First-principles data

Ir5Rh7 (Cmmm)
functional: r2SCAN meta-GGA
work of adhesion on sapphire(0001) (r2SCAN): 1.41 J m-2
interface energy γ_int on (0001) sapphire from r²SCAN: 2.86 J m-2
r2SCAN ratio of work of adhesion on sapphire(0001) to work of cohesion: 0.30